DFT results

## monoclinic Cl8 Mn1 Na1 Sn2 (P2/m)
r2SCAN+U+rVV10 results
cell volume V (12 atoms): 312.8 Å³

## monoclinic Ga2S3
DFT-PBE results
cell volume V (Z = 4): 460.3 Å³
volume per atom: 23.02 Å³

## triclinic Li2 Ni1 Np1 O6 (P1)
r2SCAN+U results
cell volume V (Z = 1): 104.7 Å³
volume per atom: 10.47 Å³

## TaCrB4 (Immm)
DFT (r2SCAN) results
cell volume V (Z = 2): 104.0 Å³
volume per atom: 8.670 Å³

## tetragonal ordered Ga0.5Al0.5As0.25Sb0.75 (P-4m2)
DFT-PBEsol results
cell volume V: 219.6 Å³
number of atoms in the cell: 8

## CdSb (Pbca)
RPBE results
cell volume V (Z = 8): 505.9 Å³

## trigonal Bi1 Br1 Se1 (P3m1)
r2SCAN+D3(BJ) results
cell volume V: 95.13 Å³
number of atoms in the cell: 3

## cubic Co1 V1 (Pm-3m)
DFT (LDA) results
cell volume V (Z = 1): 22.60 Å³